Simulation summary

DFT (PBEsol) gives zinc-blende GaN a hole conductivity effective mass (directional harmonic mean) of 0.355 m_e. In the lab, GaN (wurtzite, P63mc) shows a hole mass of 0.8 m_e (approximate).
rev-vdW-DF2 gives rhombohedral TiPt₂S₃Se₃ (space group R3) a hole conductivity effective mass (directional harmonic mean) of 0.952 m_e.
DFT (PBEsol) predicts that trigonal NaLiZnTe₂ (space group P3m1) (-1.5% (0001) biaxial strain) has a hole conductivity effective mass (directional harmonic mean) of 0.375 m_e, an energy difference ΔE with respect to the unstrained lattice of 2.859 meV atom⁻¹ and an average of the two in-plane principal stresses (tension taken as positive) of -1.116 GPa.
MN15-L predicts that tetragonal Li₂MgCdAs₂ (space group P4̄m2) has a hole conductivity effective mass (directional harmonic mean) of 0.260 m_e.
WC gives cubic TiSiO₄ (space group F4̄3m) (remark: doubtful) a hole conductivity effective mass (directional harmonic mean) of 1.648 m_e.
DFT (PBEsol) predicts that brookite TiO2 (space group Pbca) (+1.5% biaxial strain in the (001) plane, other dimensions held) has a hole conductivity effective mass (directional harmonic mean) of 1.535 m_e, an energy difference ΔE with respect to the unstrained lattice of 6.248 meV atom⁻¹ and an average of the two in-plane principal stresses (tension taken as positive) of 6.765 GPa. In the lab, unstrained TiO2 (anatase, I41/amd) shows a hole mass of 0.8 m_e.
HLE17 gives rhombohedral NaF₃ (space group R3̄m) (remark: doubtful) a hole conductivity effective mass (directional harmonic mean) of 6.756 m_e.
DFT (PBEsol) gives monoclinic Pb₆STe₅ (space group C2/m) (-1% (010) biaxial strain) a hole conductivity effective mass (directional harmonic mean) of 0.099 m_e, an energy difference ΔE with respect to the unstrained lattice of 1.955 meV atom⁻¹ and an average of the two in-plane principal stresses (tension taken as positive) of -0.937 GPa.
hybrid DFT (HSE06) gives CsKFeGeTe4 (space group I222) a hole conductivity effective mass (directional harmonic mean) of 0.403 m_e, a maximum atom-resolved spin moment of 3.684 μB and a mixing enthalpy with respect to I4̄2m K₂FeGeTe₄ and I4̄2m Cs₂FeGeTe₄ of 7.826 meV atom⁻¹.
DFT (PBEsol) predicts that monoclinic BeHgS₂ (space group Cm) has a hole conductivity effective mass (directional harmonic mean) of 0.377 m_e, a modulus of rigidity (Hill average) of 32.59 GPa, an isotropic Young's modulus in the Voigt–Reuss–Hill (VRH) scheme of 85.38 GPa, a Poisson's ratio (Hill) of 0.310 and a longitudinal sound speed in the polycrystalline material of 4.434 km/s.
DFT (r2SCAN) predicts that CaMgYTaO6 (space group F-43m) has a hole conductivity effective mass (directional harmonic mean) of 1.119 m_e.
HSE06+D3(BJ) predicts that CH4N2S (space group P21212) (remark: doubtful) has a hole conductivity effective mass (directional harmonic mean) of 1.799 m_e.